1. Bi₅V₂O₁₂ [C2, no. 5]: r²SCAN+U conventional cell volume (Z = 2) 538.5 Å³, volume per atom 14.17 Å³
2. LiAg₂BiNiO₅ [Cmcm, no. 63]: r²SCAN+U unit cell volume (80 atoms) 1082 Å³